DFT results

Ag(NH3)2F·2NH3 (Pnna)
functional: r2SCAN+rVV10
formation energy: -0.5 eV/atom

CePt4Ge12 (Im-3)
functional: DFT (r2SCAN)
formation energy: -0.4 eV/atom

PtY2O5 (C2/m)
functional: DFT (PBEsol)
formation energy: -2.5 eV/atom

FrTaN2 (Fd-3m)
functional: DFT (r2SCAN)
formation energy: -1.1 eV/atom